Simulation summary

According to PET-OMAD-S (machine-learned potential), Cu3Au2Sn (C2/m) has a volume of the conventional unit cell of 182.8 Å³ and a number of formula units Z of 2.
According to MACE-MPA-0+D3(BJ) (machine-learned potential), chalcopyrite silver aluminum selenide has a volume of the conventional unit cell (16 atoms) of 388.9 Å³.
At the DFT (PBEsol) level, NaAg6Sn2 (P4/mmm) shows a volume of the conventional unit cell (9 atoms) of 184.3 Å³.
According to B1WC, mercury gallium selenide (HgGa2Se4) (P-42m) has a volume of the conventional unit cell (7 atoms) of 176.3 Å³.
At the PET-OMAD-S (machine-learned potential) level, Rh2AgAu3Zn6 (I4mm) shows a volume of the conventional unit cell of 348.1 Å³ and a number of formula units Z of 2.
According to DFT (LDA), AgInTeSe (I212121) has a volume of the conventional unit cell of 461.7 Å³ and a number of atoms in the cell of 16.
According to PET-OMat-S (machine-learned potential), NaSbTe2 (R-3m) has a volume of the conventional unit cell (hexagonal axes) of 389.0 Å³ and a number of atoms in the cell of 12.
At the DFT (PBE) level, Rb2Mn3GeAs4 (C222) shows a volume of the conventional unit cell of 496.0 Å³ and a number of atoms in the cell of 20.
According to rev-vdW-DF2, alpha-germanium monosulfide has a volume of the conventional unit cell (Z = 4) of 166.1 Å³.
According to vdW-DF-cx, Zr2N (Pnnm) has a volume of the conventional unit cell (Z = 2) of 95.40 Å³.
At the PBE+D3(BJ) level, Ag2Al3 (P-3m1) shows a volume of the conventional unit cell (5 atoms) of 87.81 Å³.
According to hybrid DFT (HSE06), CdGe2O5 (P-1) has a volume of the conventional unit cell (16 atoms) of 181.1 Å³.